{"formula": "SrRh2Ga3", "sg": "P6/mmm", "xc": "DFT-r2SCAN", "L* value": 71, "a*": -2, "b*": -2, "CIELAB chroma C*": 3}
{"formula": "Y3Rh2Pt", "sg": "P4/mmm", "xc": "DFT-r2SCAN", "L* value": 74, "a*": 5, "b*": 15, "CIELAB chroma C*": 16}
{"formula": "La4Ni2Sn5", "sg": "C2/m", "xc": "DFT-r2SCAN", "L* value": 75, "a*": 2, "b*": 2, "CIELAB chroma C*": 2}
{"formula": "SrAgGaAl2", "sg": "Imm2", "xc": "DFT-r2SCAN", "L* value": 77, "a*": -1, "b*": -4, "CIELAB chroma C*": 4}
{"formula": "Sc2CuAs", "sg": "P21/m", "xc": "DFT-r2SCAN", "L* value": 67, "a*": 4, "b*": -7, "CIELAB chroma C*": 8}
{"formula": "Zr2Ni9Al", "sg": "P4/mmm", "xc": "DFT-r2SCAN", "L* value": 82, "a*": 3, "b*": 1, "CIELAB chroma C*": 3}
{"formula": "MgScHf2N4", "sg": "Imma", "xc": "DFT-r2SCAN", "L* value": 31, "a*": 8, "b*": -27, "CIELAB chroma C*": 28}
{"formula": "Mg5ZnIn6", "sg": "Immm", "xc": "DFT-r2SCAN", "L* value": 94, "a*": 0.00, "b*": -1, "CIELAB chroma C*": 1}
{"formula": "NiPt3Al4", "sg": "R3", "xc": "DFT-r2SCAN", "L* value": 73, "a*": 3, "b*": -4, "CIELAB chroma C*": 5}
{"formula": "Co4Zn3", "sg": "I4/mmm", "xc": "DFT-r2SCAN", "L* value": 85, "a*": -1, "b*": 10, "CIELAB chroma C*": 10}
{"formula": "LuCoIr2B2", "sg": "Cmmm", "xc": "DFT-r2SCAN", "L* value": 78, "a*": -2, "b*": 7, "CIELAB chroma C*": 8}
{"formula": "Sc3PdAu2In3", "sg": "P-62m", "xc": "DFT-r2SCAN", "L* value": 79, "a*": 1, "b*": 8, "CIELAB chroma C*": 8}